First-principles data

r²SCAN gives Ti<sub>2</sub>Au<sub>3</sub>C (space group P6<sub>3</sub>/mmc) an E<sub>form</sub> of -0.55 eV/atom.
r²SCAN gives Hf<sub>6</sub>NiAl<sub>2</sub> (space group P-62m) a free-carrier plasma energy without interband screening of 3.85 eV, a lowest of the three principal unscreened plasma energies of 1.89 eV, an energy of the lowest plasmon mode of 16.26 eV, a solar absorptance of an opaque sample of 45 %, a visible light transmission (VLT) through a 10 nm film of 21 % and a width of the hyperbolic frequency range of 0.00 eV.
r2SCAN+SOC predicts that PbS (space group Pnma) (remark: The undoped crystal's own electrons and holes change the coefficient by 10 μV/K or more up to 10¹⁸ per cm³ at 900 K, and the second set's often at heavier doping and lower temperature too. Those values hang on the gap, and on giving electrons and holes the same relaxation time. r2SCAN usually makes a gap too narrow. HSE06 gives these bands a gap of 1.31 eV) has an undoped Seebeck coefficient at 600 K in the density-of-states scattering model of -184 μV K⁻¹ and an undoped Seebeck coefficient at 900 K in the density-of-states scattering model of -187 μV K⁻¹.
r2SCAN+rVV10 gives CsCl-type YCu a calculated band gap of 0.00 eV. Experimentally, YCu (Pm-3m) has a band gap of 0 eV (B2 (CsCl type), a metal, no gap).
r2SCAN+U predicts that a (100)-oriented surface of Ti<sub>2</sub>VO<sub>5</sub> (space group C2/c) (VO-terminated, with O beneath, from the bulk band edges) has a surface IP of 3.88 eV.
BLYP gives a neutral Ti vacancy in TiMnCo4 (space group F-43m) (24-atom cell) an electronic density of states near the Fermi level (within about 0.4 eV) of 1.230 states/eV per atom, an electron spin polarization in an energy window around E<sub>F</sub> of -31.55 %, a total spin magnetic moment of the cell of 32.57 μ_B and a largest on-site spin moment of 3.340 μ_B.
r2SCAN+SOC gives electron carriers in BaAs<sub>2</sub>F<sub>8</sub> (space group C2/m) a Seebeck coefficient S at T = 300 K and doping concentration 1e+18 cm⁻³ of -642 μV K⁻¹, a Seebeck coefficient S at T = 300 K and doping concentration 1e+19 cm⁻³ of -444 μV K⁻¹, a Seebeck coefficient S at T = 300 K and doping concentration 1e+20 cm⁻³ of -251 μV K⁻¹ and a Seebeck coefficient S at T = 300 K and doping concentration 1e+21 cm⁻³ of -82 μV K⁻¹.
r²SCAN predicts that Ca<sub>3</sub>Si<sub>2</sub>O<sub>7</sub> (space group Ima2) has an average Bader charge of Ca of 1.63 e, an average Bader charge of Si of 3.30 e and an average Bader charge of O of -1.64 e.
r²SCAN gives Ge<sub>7</sub>Si<sub>25</sub> (space group P1) (remark: signs depend on the cell's orientation) a piezoelectric stress coefficient e<sub>31</sub> of 0.00 C/m2, a piezoelectric stress coefficient e<sub>32</sub> of 0.00 C/m2, a piezoelectric stress coefficient e<sub>33</sub> of 0.00 C/m2, a piezoelectric stress coefficient e<sub>34</sub> of 0.00 C/m2, a piezoelectric stress coefficient e<sub>35</sub> of 0.00 C/m2 and a piezoelectric stress coefficient e<sub>36</sub> of 0.00 C/m2.
r2SCAN+rVV10 gives Rb<sub>3</sub>Sm<sub>2</sub>ErS<sub>6</sub> (space group C2/m) a m<sub>e</sub>* along b of 0.49 m0, a conduction-band effective mass along a of 0.50 m0 and an effective mass of electrons along the ab-plane normal of 0.69 m0.
r2SCAN+rVV10 gives Ba<sub>3</sub>Sn<sub>2</sub>S<sub>7</sub> (space group P2<sub>1</sub>/c) a square root of the per-axis mean-square displacement (MSD) of Ba at 298 K of 0.123 Å, a square root of the per-axis mean-square displacement (MSD) of Sn at 298 K of 0.110 Å and a square root of the per-axis mean-square displacement (MSD) of S at 298 K of 0.133 Å.
r²SCAN predicts that Au/BAs(110) has an interface energy per unit area of 1.22 J/m².
r2SCAN+U predicts that FeV<sub>2</sub>O<sub>6</sub> (space group P-1) has an E<sub>form</sub> of -2.18 eV/atom. As measured, FeV2O6 (phase not stated) has a formation enthalpy of -1899 kJ/mol (298 K).
r²SCAN gives NaTi<sub>2</sub>(AsO<sub>4</sub>)<sub>3</sub> (space group R-3c) (remark: has imaginary modes) an ω<sub>LO</sub>,max of 1041 cm^-1.
MS-B86bl predicts that Mg<sub>4</sub>GaSn<sub>5</sub> (space group P4/mmm) has a calculated band gap of 0.00 eV.
r²SCAN gives CoPdZn<sub>2</sub> (space group P4/mmm) a NN Co–Zn separation of 2.62 Å and a NN Pd–Zn separation of 2.62 Å.